Computed values

compound	symmetry	system	theory	remark	result
KAsF6	R-3m	F vacancy	r2SCAN with HSE06 band edges	-	(0/+) CTL above the VBM 4.18 eV; donor ionization energy (0/+) 3.78 eV; acceptor ionization energy (−/0) 5.52 eV; (−/0) CTL below the CBM 2.44 eV
Mg<sub>2</sub>CdZnSe<sub>4</sub>	I-42m	N on the Se site	HSE06	-	(−/+) CTL above the VBM 0.60 eV; (−/+) CTL below the CBM 2.12 eV
BaTiO3	C2221	Ba vacancy, site 8c at 0.01 0.33 0.1	HSE06	-	(2+/3+) CTL above the VBM 1.08 eV; (2+/3+) CTL below the CBM 2.52 eV; (2−/2+) CTL above the VBM 1.19 eV; (2−/2+) CTL below the CBM 2.42 eV
Na<sub>5</sub>Pr<sub>4</sub>Si<sub>4</sub>O<sub>16</sub>F	I-4	P on the Si site	r2SCAN with HSE06 band edges	4f levels left out	(−/+) CTL above the VBM 5.24 eV; (−/+) CTL below the CBM 1.00 eV
wurtzite BeO	P6<sub>3</sub>mc	O vacancy	PBE0	some electrons of v_O(-4) may be the host's own; v_O(-4) has rearranged away from the named sites; v_O(-4) may not be converged; the host may rearrange around v_O(-4)	(4−/2−) CTL above the VBM 9.23 eV
MgTa<sub>2</sub>Ir<sub>3</sub>Sb<sub>3</sub>	Cc	Te on the Sb site, site 4a at 0.27 0.42 0.75	r2SCAN with HSE06 band edges	-	(0/+) CTL above the VBM 1.51 eV; donor ionization energy (0/+) 0.02 eV
bixbyite In<sub>2</sub>O<sub>3</sub>	-	Cl on the O site	HSE06	further charges may be stable	(0/+) CTL above the VBM 2.57 eV; donor ionization energy (0/+) 0.03 eV
WSeS	P-3m1	Se on W's site	HSE06	-	acceptor ionization energy (−/0) 0.80 eV; (−/0) CTL below the CBM 0.59 eV
tetragonal AgGaS<sub>2</sub>	-	Ag-on-Ga antisite defect	HSE06	further charges may be stable	acceptor ionization energy (−/0) 0.60 eV; (−/0) CTL below the CBM 1.68 eV; (2−/−) CTL above the VBM 1.17 eV; (2−/−) CTL below the CBM 1.10 eV
PrErH<sub>2</sub>Cl<sub>4</sub>	P-6m2	Mg on the Pr site	r2SCAN+rVV10 with HSE06 band edges	further charges may be stable; 4f levels left out	(−/+) CTL above the VBM 1.96 eV; (−/+) CTL below the CBM 3.03 eV
Mg<sub>2</sub>In<sub>2</sub>Se<sub>5</sub>	P-3m1	Mg vacancy	r2SCAN+rVV10 with HSE06 band edges	-	(3+/4+) CTL above the VBM 0.05 eV; (3+/4+) CTL below the CBM 1.39 eV; (2+/3+) CTL above the VBM 0.35 eV; (2+/3+) CTL below the CBM 1.10 eV; (0/2+) CTL above the VBM 0.53 eV; (0/2+) CTL below the CBM 0.92 eV
MgGa<sub>2</sub>SiN<sub>4</sub>	I-42m	Mg vacancy	DD-RSH-CAM	further charges may be stable	(2−/−) CTL above the VBM 2.47 eV; (2−/−) CTL below the CBM 2.36 eV
a-Al–Hf–O (25 at.% Al, 12.5 at.% Hf and 62.5 at.% O)	-	Cd on the Al site, mean over sites	r2SCAN	the same calculation in HSE06 failed its lab check; a learned potential made the glass	acceptor ionization energy (−/0) 0.37 eV
BaAg<sub>2</sub>GeSe<sub>4</sub>	I222	Ho on the Ag site	r2SCAN+rVV10 with HSE06 band edges	further charges may be stable; 4f levels left out	(0/2+) CTL above the VBM 0.41 eV; (0/2+) CTL below the CBM 0.51 eV
Li4Ca2MgSi2N6	C2/m	Cu on Mg's site	HSE06	-	(0/+) CTL above the VBM 0.82 eV; donor ionization energy (0/+) 3.77 eV; acceptor ionization energy (−/0) 2.38 eV; (−/0) CTL below the CBM 2.21 eV
a-Al–O (40 at.% Al and 60 at.% O)	-	Cd on the Al site, mean over sites	r2SCAN	the same calculation in HSE06 failed its lab check; a learned potential made the glass	acceptor ionization energy (−/0) 0.49 eV
Ga<sub>2</sub>TeSe<sub>4</sub>	I4/m	I on the Se site	DD-RSH-CAM	further charges may be stable	(0/+) CTL above the VBM 1.87 eV; donor ionization energy (0/+) 0.43 eV
a-Te–O (33.3 at.% Te and 66.7 at.% O)	-	Al on the Te site, mean over sites	r2SCAN	the same calculation in HSE06 failed its lab check; a learned potential made the glass	acceptor ionization energy (−/0) 0.39 eV
a-In–Ga–Zn–O (14.3 at.% In, 14.3 at.% Ga, 14.3 at.% Zn and 57.1 at.% O)	-	Re on the In site, mean over sites	HSE06	this method failed its lab check; a learned potential made the glass; only 1 of 6 sites gave a value	acceptor ionization energy (−/0) 2.91 eV; (−/0) CTL below the CBM -0.21 eV; (−/+) CTL above the VBM 3.11 eV; (−/+) CTL below the CBM -0.41 eV
α-GaTe	-	Ga vacancy, site 4i at 0.26 0 0.7	r2SCAN+rVV10 with HSE06 band edges	-	(2−/−) CTL above the VBM 1.26 eV; (2−/−) CTL below the CBM 0.42 eV; (3−/2−) CTL above the VBM 1.37 eV; (3−/2−) CTL below the CBM 0.31 eV
takedaite (Ca<sub>3</sub>(BO<sub>3</sub>)<sub>2</sub>)	-	F on the O site	r2SCAN with HSE06 band edges	further charges may be stable	(−/+) CTL above the VBM 4.48 eV; (−/+) CTL below the CBM 2.27 eV
TmAgSe<sub>2</sub>	P2<sub>1</sub>2<sub>1</sub>2<sub>1</sub>	Zr on the Tm site	r2SCAN with HSE06 band edges	4f levels left out	(0/+) CTL above the VBM 1.28 eV; donor ionization energy (0/+) 0.77 eV
CaCu<sub>2</sub>O<sub>4</sub>	I4<sub>1</sub>/a	F on the O site	HSE06	-	(0/+) CTL above the VBM 1.20 eV; donor ionization energy (0/+) 1.07 eV; acceptor ionization energy (−/0) 1.61 eV; (−/0) CTL below the CBM 0.65 eV
MgZn<sub>2</sub>S<sub>3</sub>	Imm2	F on the S site, site 2b at 0 0.5 0.23	r2SCAN with HSE06 band edges	-	(−/+) CTL above the VBM 2.82 eV; (−/+) CTL below the CBM 0.87 eV